{"formula": "triclinic C18H24CdN10O6", "sg": "No. 2", "xc": "r2SCAN+rVV10", "E_f [eV/atom]": -0.2}
{"formula": "tetragonal Al4CoRu3", "sg": "No. 139", "case": "under biaxial strain of +1.5% in the (110) plane", "xc": "DFT (r2SCAN)", "electronic DOS in a window of about ±0.2 eV centered on the Fermi energy [states/eV per atom]": 0.613, "elastic strain energy [meV/atom]": 6.622, "average in-plane stress (σ_xx + σ_yy)/2 (tensile > 0) [GPa]": 5.541}
{"formula": "cubic Co5NiTe8", "sg": "No. 216", "xc": "DFT (r2SCAN)", "Ni 3d orbital occupancy per atom": 9.0, "mean energy of the filled nickel 3d states measured from the Fermi level [eV]": -1.59, "Co 3d orbital occupancy per atom": 8.0, "mean energy of the filled cobalt 3d states measured from the Fermi level [eV]": -1.79, "Te 5s orbital occupancy per atom": 1.8, "mean energy of the filled tellurium 5s states measured from the Fermi level [eV]": -11.80}
{"formula": "hexagonal carborundum (SiC)", "sg": "No. 186", "xc": "DFT (r2SCAN)", "elastic constant C11 [GPa]": 524, "elastic constant C12 [GPa]": 110, "elastic constant C13 [GPa]": 51.5, "elastic constant C33 [GPa]": 575, "elastic constant C44 [GPa]": 174}
{"formula": "monoclinic La4PAsSb2", "sg": "No. 10", "case": "under uniaxial strain of -1% in the [001] direction", "xc": "PET-OMat-S (machine-learned potential)", "lowest optical phonon frequency at Γ (imaginary shown as negative) [cm^-1]": 66.17}
{"formula": "rhombohedral Y2CdSiO6", "sg": "No. 148", "xc": "evGW0@PBEsol", "computed minimum direct band gap [eV]": 5.832}
{"formula": "orthorhombic Al2Ca5", "sg": "No. 72", "xc": "DFT (r2SCAN)", "N(E_F) [per eV per atom]": 0.34}
{"formula": "hexagonal RhIr3 (0001)", "sg": "No. 194", "case": "4.4 Å slab", "xc": "DFT (r2SCAN)", "E_vac − E_F [eV]": 5.4}
{"formula": "orthorhombic Ga5Zn6Ag", "sg": "No. 47", "xc": "DFT (r2SCAN)", "Re ε_r at 633 nm wavelength": -28, "ε_2 at 633 nm": 32}
{"formula": "cubic ZrInAg3Te4", "sg": "No. 215", "xc": "r2SCAN+rVV10", "distance to the convex hull [meV/atom]": 177, "cohesive energy [eV/atom]": 3.45, "density ρ [g/cc]": 5.66, "heat of formation with spin-orbit effects included [eV/atom]": -0.312}
{"formula": "orthorhombic CuLaSrTe2Se", "sg": "No. 63", "xc": "r2SCAN+rVV10", "elastic shear modulus [GPa]": 25.0, "Young's modulus of elasticity [GPa]": 63.5, "Poisson's coefficient ν": 0.27, "density ρ [g/cc]": 5.93, "inverse volume compressibility [GPa]": 46.0, "universal elastic anisotropy index": 0.36}
{"formula": "orthorhombic SrB4S7", "sg": "No. 31", "xc": "DFT (r2SCAN)", "upper limit of the energy barrier to polarisation reversal [meV/atom]": 156, "upper bound on the polar well depth [meV/atom]": 96.9, "upper limit of the intrinsic coercive field [MV/cm]": 61.3, "total-energy difference E(nonpolar reference) − E(polar) [meV/atom]": 96.9}
{"formula": "CuInW2O8", "sg": "C2/c", "case": "In on Cu's site, in the growth that favours it most", "xc": "r2SCAN with HSE06 band edges", "remark": "further charges may be stable", "formation energy E_f of the defect with charge +2 for a Fermi level at the top of the valence band [eV]": -0.68}
{"formula": "rhombohedral AuCo3Ca2", "sg": "No. 166", "xc": "v2-sregTM", "electronic DOS in a window of about ±0.2 eV centered on the Fermi energy [states/eV per atom]": 0.630, "spin polarization around the Fermi energy [%]": -49.70, "max. atomic spin moment m_s [μB]": 1.487}
{"formula": "hexagonal Pt3Ni2Ca", "sg": "No. 191", "xc": "DFT (r2SCAN)", "computed band gap E_g [eV]": 0.0}
{"formula": "P-62m TaN(10-10) on Pmc21 ScAlN2(100) [wurtzite (11-20)]", "xc": "r2SCAN+rVV10", "remark": "this method failed a lab check: work of separation", "work of separation per unit area [J/m^2]": 2.80}